At the r²SCAN level, Zr4TiRh5 (space group P4/mmm) shows a volume of 17.0 Å^3/atom.
According to r²SCAN+rVV10, CrTe2F (space group R-3m) has a site-projected magnetic moment of Cr of 3.12 μ_B and a site-projected magnetic moment of Te of -0.08 μ_B.